HSE06 predicts that Cr<sub>2</sub>SrBaO<sub>8</sub> [R-3, No. 148] has an electronic permittivity of 3.18, a refractive index of 1.78, a birefringence of 0.068, a reflectance below the gap of 0.079 and an electronic polarisability of 18.4 Å³ per formula unit. r2SCAN0 gives scheelite SrWO4 [I41/a] an electronic permittivity of 3.14. r2SCAN+U and HSE06 gives ScMnF<sub>5</sub> [C2/c, No. 15] an electronic permittivity of 2.19, a refractive index of 1.48, a birefringence of 0.038, a reflectance below the gap of 0.037, an electronic polarisability of 6.71 Å³ per formula unit and a highest polar longitudinal frequency of 688 cm-1. r²SCAN gives RbSO2F [P21/m] an electronic permittivity of 2.20, an ionic permittivity of 2.75, a refractive index of 1.48, a birefringence of 0.074, a reflectance below the gap of 0.038 and an electronic polarisability of 6.55 Å³ per formula unit.